First-principles data

crystal; case; method; remark; luminescence band width at 300 K for capture of an electron by the defect with charge +3 [eV]
powellite (CaMoO4); Mo interstitial (Mo_i); r2SCAN with HSE06 band edges; further charges may be stable; 0.59